Simulation summary

BaBAsS$_4$ [Pnma] by r2SCAN+rVV10 and r2SCAN => electron Frohlich coupling 2.15, electron polaron binding 54 meV, electron polaron mass 1.2 m_e, hole Frohlich coupling 3.05, hole polaron binding 78 meV, hole polaron mass 3.3 m_e
RhBi$_3$ [Pnma] by r2SCAN+rVV10 => permittivity at 633 nm (ε1) 2.2, permittivity at 633 nm (ε2) 26